GeSi2O6 in I-42d, no. 122
functional: DFT (PBE)
cell volume V (Z = 4): 565.9 Å³
volume per atom: 15.72 Å³

Mg4Cu8Ge4Te15Cl in Cm, no. 8
functional: DFT (PBEsol)
cell volume V (64 atoms): 1768 Å³

Ga3InSe4Te2 in Cm, no. 8
functional: DFT (PBEsol)
cell volume V: 555.7 Å³
number of atoms in the cell: 20

ZrPd5Au6 intermetallic in Cmmm, no. 65
functional: r2SCAN meta-GGA
cell volume V: 397.4 Å³
number of formula units Z: 2

RhPtBeZn intermetallic in F-43m, no. 216
functional: r2SCAN meta-GGA
cell volume V (Z = 4): 198.2 Å³

MnCo3Ga4 intermetallic in P4/mmm, no. 123
functional: HSE06 hybrid DFT
remark: doubtful
cell volume V (8 atoms): 104.9 Å³

FeNiSi2 (iron nickel silicide) in P1, no. 1
functional: r2SCAN meta-GGA
cell volume V (16 atoms): 172.3 Å³

SnHfSi2O8 in I-4m2, no. 119
functional: SevenNet-l3i5 (machine-learned potential)
cell volume V: 263.9 Å³
number of formula units Z: 2

CeTh3C4 in P4/mmm
functional: r2SCAN+rVV10
cell volume V: 149.4 Å³
number of formula units Z: 1

ScInCdAl intermetallic in Pmmm, no. 47
functional: DFT (PBEsol)
cell volume V: 78.87 Å³
number of formula units Z: 1

HfZrSi (hafnium zirconium silicide) in Ima2, no. 46
functional: mBEEF
cell volume V (12 atoms): 223.3 Å³

Pt3Si2 (platinum silicide) in P-3m1, no. 164
functional: DFT-LDA
cell volume V (5 atoms): 78.02 Å³

Mn5Co intermetallic in P-62m, no. 189
functional: r2SCAN+rVV10
cell volume V: 61.17 Å³
number of formula units Z: 1

Y5Te7 (yttrium telluride) in C2/m, no. 12
functional: r2SCAN meta-GGA
cell volume V: 776.2 Å³
number of formula units Z: 2

La2NiGa6 in Fm-3m
functional: r2SCAN meta-GGA
cell volume V: 707.0 Å³
number of formula units Z: 4
volume per atom: 19.64 Å³

LiZrNO in Pmmn
functional: PET-OMAD-S (machine-learned potential)
cell volume V (8 atoms): 86.12 Å³

GaAlInP3 (gallium aluminum indium phosphide) in P3m1, no. 156
functional: DFT (PBEsol)
cell volume V: 131.5 Å³
number of formula units Z: 1

CsSrSb (cesium strontium antimonide) in P4/nmm, no. 129
functional: HSEsol
cell volume V (6 atoms): 278.8 Å³

Fe2Rh9Ir in P4/mmm
functional: r2SCAN meta-GGA
cell volume V: 163.2 Å³
number of atoms in the cell: 12

Fe2PtNi intermetallic in C2/m, no. 12
functional: MACE-MPA-0 (machine-learned potential)
cell volume V: 103.0 Å³
number of atoms in the cell: 8
volume per atom: 12.88 Å³

Yb3AlC (ytterbium aluminum carbide) in Pm-3m, no. 221
functional: r2SCAN meta-GGA
cell volume V: 113.6 Å³
number of atoms in the cell: 5

Nb2Cr2CN in P21/m
functional: DFT (PBEsol)
cell volume V (12 atoms): 133.3 Å³

Ba4SbBr5 in C2/m
functional: PET-MAD-S 1.6 (machine-learned potential)
cell volume V (Z = 2): 809.4 Å³
volume per atom: 40.47 Å³

EuGa2Al2 intermetallic in I4/mmm, no. 139
functional: SevenNet-0 (machine-learned potential)
cell volume V (10 atoms): 204.3 Å³

K2InGaSn4 intermetallic in Cc, no. 9
functional: r2SCAN meta-GGA
cell volume V (32 atoms): 980.2 Å³

Mg16Sn15RuO48 (magnesium tin ruthenium oxide) in R3, no. 146
functional: r2SCANh
cell volume V (hexagonal axes, 240 atoms): 2674 Å³

cubic perovskite strontium titanate
functional: DFT (PBE)
cell volume V (5 atoms): 61.08 Å³

LiAlH4 in P-43m
functional: MACE-MPA-0 (machine-learned potential)
cell volume V (Z = 1): 68.91 Å³

Sc2MnNi intermetallic in P4/mmm, no. 123
functional: r2SCAN meta-GGA
cell volume V: 69.08 Å³
number of atoms in the cell: 4
volume per atom: 17.27 Å³

Cr3Al2B2 in Cmmm
functional: DFT (PBEsol)
remark: not the ground state
cell volume V: 145.7 Å³
number of atoms in the cell: 14

La2ScCo9 intermetallic in R-3m, no. 166
functional: r2SCAN meta-GGA
cell volume V (hexagonal axes): 540.0 Å³
number of atoms in the cell: 36

Ba2SnO3 (barium tin oxide) in P-3, no. 147
functional: r2SCAN meta-GGA
cell volume V (12 atoms): 251.9 Å³